[r2SCAN+rVV10] a-Hf0.66Al0.2La0.14O1.83 (remark: a learned potential made the glass): material density = 8.038 g/cc, modulus of elasticity in tension = 138.593 GPa, mean cationic coordination number ⟨CN⟩ = 6.237, bond length averaged over all bonds = 2.136 angstrom, formation energy = -3.662 eV atom⁻¹
[r2SCAN+U] FeTlNa2F6 (R3, no. 146): spacing of the two lowest conduction bands in the spin channel of the CBM = 0.00 eV, hole eff. mass = 7.2 m_0, effective hole mass for density of states calculations = 6.5 m_0, VB effective density of states at 300 K = 4.2e+20 per cm³, energy offset ΔE to the next same-spin valence band = 0.01 eV
[r2SCAN+rVV10 and r2SCAN] C5H8ClN3 (C2/m, no. 12): strongest IR peak position = 2974 cm-1, integrated molar absorption coefficient of the strongest IR band = 2650 km/mol, sum of IR intensities = 9066 km/mol, highest polar longitudinal optical phonon frequency = 3592 cm-1
[r²SCAN] CdAg5Ba (I-4m2, no. 119): bare conduction-electron plasma energy E_p = 4.80 eV, minimum Drude plasma frequency over polarization directions = 4.03 eV, lowest-energy plasmon = 7.27 eV, −ε_1/ε_2 at 633 nm = 1.4, fraction of incident sunlight absorbed by an opaque specimen = 29 %, daylight transmittance of a 10 nm film = 40 %